At the DFT (r2SCAN) level, hexagonal Th7Fe3 (P63mc, no. 186) shows a total spin moment per formula unit of 0.00 μB.
According to RPBE, rhombohedral PtCo3SiS2 (R-3m, no. 166) (remark: another spin order may be lower) has a magnetic moment per formula unit of 2.73 μB.
According to HSEsol, trigonal AlSi4C4N (P3m1, no. 156) has a magnetic moment of 0.00 μB per formula unit.
At the DFT (PBEsol) level, hexagonal Nb3VTe8 (P-6m2, no. 187) shows a net moment of 0.94 μB/formula unit.
According to DFT (r2SCAN), LuHf2N2 (R-3m) has a net magnetic moment of 0.00 μB/formula unit.
According to r2SCAN+U, rhombohedral Rb2Ba4Mn5TeO18 (R-3m, no. 166) has a magnetic moment per formula unit of 0.00 μB.
At the DFT (PBEsol) level, tetragonal MnSnNi6 (P4/mmm, no. 123) (remark: another spin order may be lower) shows a total spin moment per formula unit of 4.60 μB.
According to TPSS, rhombohedral Hf2VS3Se3 (R3, no. 146) (remark: another spin order may be lower) has a total spin moment of 1.07 μB per formula unit.
At the LAK level, hexagonal CsNa2P (P-6m2, no. 187) shows a net magnetic moment of 0.00 μB per formula unit.
At the r2SCAN+rVV10 level, orthorhombic perovskite CsCaI3 shows a magnetic moment of 0.00 μB per formula unit.
According to DFT (PBEsol), tetragonal CoCu3Al4 (P4/mmm, no. 123) has a net magnetic moment of 0.32 μB per formula unit.
At the r2SCAN+rVV10 level, rhombohedral KPt2Se3 (R-3m, no. 166) shows a magnetic moment per formula unit of 0.00 μB.
According to HSEsol, monoclinic Ti2Cl3I2Br (Pm, no. 6) has a magnetic moment per formula unit of 0.00 μB.
According to r2SCAN+U, 1T-MnO2 (P-3m1, no. 164) has a net magnetic moment of 3.0 μB/formula unit.
According to DFT (r2SCAN), orthorhombic SrNi2P4 (Fddd, no. 70) has a total magnetization per formula unit of 0.00 μB.
According to DFT (r2SCAN), cubic Na3LiFe4O8 (P4332, no. 212) (remark: the magnetic order is undecided) has a total magnetic moment of 0.00 μB per formula unit.
According to r2SCAN0, monoclinic Ba7Sr8CuO16 (C2/m, no. 12) (remark: the magnetic order is undecided) has a net magnetic moment of 1.00 μB/formula unit.
According to DFT (r2SCAN), orthorhombic Ti2Ru2Rh4B (Imm2, no. 44) has a net magnetic moment of 0.00 μB/formula unit.
According to DFT (r2SCAN), Hf3CN2 (P-3m1) has a magnetic moment of 0.00 μB per formula unit.
At the r2SCANh level, monoclinic La12BiSb3O28 (C2/m, no. 12) shows a magnetic moment of 0.00 μB per formula unit.
According to DFT (r2SCAN), tetragonal Ti3Ag (P4/nmm, no. 129) has a total magnetization per formula unit of 0.00 μB.
At the r2SCAN+rVV10 level, rhombohedral In3TaS2 (R3m, no. 160) shows a total magnetic moment of 0.00 μB per formula unit.
According to MS-B86bl, Mn2Fe2N (P4/mmm) has a magnetic moment per formula unit of 12.04 μB.
At the BEEF-vdW level, tetragonal MgMnSi (P4/nmm, no. 129) (remark: other calculations of this phase find no net moment) shows a net moment per formula unit of 1.73 μB.
According to DFT (r2SCAN), rhombohedral Zr2HgS (R-3m, no. 166) has a total magnetization per formula unit of 0.00 μB.
According to PBE+U, Fe2CoZn7O10 (P1) (remark: another spin order may be lower) has a total spin moment of 3.0 μB/formula unit.
According to TM, GdFe2Si2 (I4/mmm) has a total magnetization per formula unit of 7.01 μB.
At the r2SCAN+rVV10 level, trigonal Mn2Zn3Sb4 (P3m1, no. 156) shows a magnetic moment per formula unit of 8.12 μB.
According to PBE+U, monoclinic K3MnGe2O7 (C2/c, no. 15) (remark: another spin order may be lower) has a net moment of 4.00 μB/formula unit.
At the DFT (r2SCAN) level, rhombohedral Ca3La2Zn5Se4 (R-3m, no. 166) shows a M_tot of 0.00 μB per formula unit.
According to r2SCAN+U, orthorhombic MnCr2WO8 (Cmmm, no. 65) has a magnetic moment per formula unit of 0.00 μB.
At the DFT (r2SCAN) level, tetragonal Sc3Mg3Pd2 (P4/mmm, no. 123) shows a M_tot of 0.00 μB per formula unit.